DFT results

r2SCAN+U+rVV10 on a learned potential's paths gives vacancy-mediated Cl self-diffusion in CdCl2-type NiCl<sub>2</sub> (ion charge: -1, path: the easiest that leads in all three directions) a 3D migration barrier of 1.72 eV.